DFT (r2SCAN) run on tetragonal AsCuOY (P4/nmm) finished: interband ε2 (0.5 eV) = 17, interband ε2 (0.75 eV) = 12, interband ε2 (1 eV) = 11, interband ε2 (1.25 eV) = 2.4, interband ε2 (1.5 eV) = 1.0, interband ε2 (2 eV) = 1.3
DFT (r2SCAN) run on orthorhombic Bi2InPd3 (Cmcm) finished: interband ε2 (0.5 eV) = 138, interband ε2 (0.75 eV) = 73, interband ε2 (1 eV) = 43, interband ε2 (1.25 eV) = 32, interband ε2 (1.5 eV) = 24, interband ε2 (2 eV) = 13
DFT (r2SCAN) run on cubic CaNi4Zn (F-43m) finished: interband ε2 (3 eV) = 8.0, interband ε2 (5 eV) = 5.7
DFT (r2SCAN) run on orthorhombic Ca5Sn (Cmmm) finished: interband ε2 (0.5 eV) = 27, interband ε2 (0.75 eV) = 26, interband ε2 (1 eV) = 27, interband ε2 (1.25 eV) = 19, interband ε2 (1.5 eV) = 19, interband ε2 (2 eV) = 10
DFT (r2SCAN) run on tetragonal GaNb2Ni9 (P4/mmm) finished: interband ε2 (3 eV) = 22, interband ε2 (5 eV) = 7.6
DFT (r2SCAN) run on tetragonal AuPd7Te2 (I4/mmm) finished: interband ε2 (3 eV) = 10, interband ε2 (5 eV) = 4.2
DFT (r2SCAN) run on tetragonal AuCu2Ni (I-4m2) finished: interband ε2 (3 eV) = 11, interband ε2 (5 eV) = 5.2
DFT (r2SCAN) run on tetragonal Cu4MgSi3Sr2 (P-4m2) finished: interband ε2 (0.5 eV) = 52, interband ε2 (0.75 eV) = 33, interband ε2 (1 eV) = 24, interband ε2 (1.25 eV) = 17, interband ε2 (1.5 eV) = 16, interband ε2 (2 eV) = 9.2
DFT (r2SCAN) run on orthorhombic B10BePa2 (Pbam) finished: interband ε2 (3 eV) = 21, interband ε2 (5 eV) = 10
DFT (r2SCAN) run on orthorhombic Li5Pd6Sc (Cmmm) finished: interband ε2 (3 eV) = 7.9, interband ε2 (5 eV) = 4.7
DFT (r2SCAN) run on tetragonal Al2Co3Zn (P4/mmm) finished: interband ε2 (0.5 eV) = 38, interband ε2 (0.75 eV) = 23, interband ε2 (1 eV) = 25, interband ε2 (1.25 eV) = 27, interband ε2 (1.5 eV) = 20, interband ε2 (2 eV) = 17
DFT (r2SCAN) run on CaNiSi (C2/m) finished: interband ε2 (0.5 eV) = 27, interband ε2 (0.75 eV) = 29, interband ε2 (1 eV) = 24, interband ε2 (1.25 eV) = 20, interband ε2 (1.5 eV) = 18, interband ε2 (2 eV) = 13
DFT (r2SCAN) run on C1b MnRhSb finished: interband ε2 (3 eV) = 13, interband ε2 (5 eV) = 7.7
DFT (r2SCAN) run on tetragonal Ir4La2Sn3Zn (P-4m2) finished: interband ε2 (3 eV) = 12, interband ε2 (5 eV) = 7.9
DFT (r2SCAN) run on TmNi2P2 (I4/mmm) finished: interband ε2 (0.5 eV) = 12, interband ε2 (0.75 eV) = 28, interband ε2 (1 eV) = 28, interband ε2 (1.25 eV) = 32, interband ε2 (1.5 eV) = 19, interband ε2 (2 eV) = 12
DFT (r2SCAN) run on CoNi6Sn (P-6m2) finished: interband ε2 (3 eV) = 10, interband ε2 (5 eV) = 6.6